r²SCAN gives BaAlH3 (barium aluminum hydride) in Cmcm a formation enthalpy of -0.42 eV/atom.

r²SCAN gives NaMnMoN3 (sodium manganese molybdenum nitride) in Cc a formation enthalpy of -0.56 eV/atom.

r²SCAN predicts that Lu2Y2Ge3 in I213 has a formation enthalpy of -0.96 eV/atom.

GGA-PBE predicts that the La-Ni compound LaNi2 in I41/amd has a formation enthalpy of -0.32 eV/atom. Experiment gives LaNi2 (phase not stated) a formation enthalpy of -59.9 kJ/mol.

DFT-LDA gives NaCl-type zinc selenide a formation enthalpy of -0.42 eV/atom. Experiment gives ZnSe (stilleite, F-43m) a formation enthalpy of -39.1 kcal/mol (298 K).

GGA-PBE gives the Li-La-Bi compound Li4LaBi3 in P4/mmm a formation enthalpy of -0.57 eV/atom.

r²SCAN gives LiIrAs (lithium iridium arsenide) in Pnma (non-spin-polarized) a formation enthalpy of -0.57 eV/atom.

r²SCANh gives Ca2YNbO6 (calcium yttrium niobium oxide) in R3 a formation enthalpy of -3.39 eV/atom.

rev-vdW-DF2 predicts that LaTeCl in P4/nmm has a formation enthalpy of -2.12 eV/atom.

GGA-PBEsol predicts that Th3HgC (thorium mercury carbide) in Pm-3m has a formation enthalpy of -0.25 eV/atom.

r²SCAN gives TcSb (technetium antimonide) in Pnma a formation enthalpy of 0.07 eV/atom.

r²SCAN gives K3FeTe2O9 in P-1 a formation enthalpy of -1.51 eV/atom.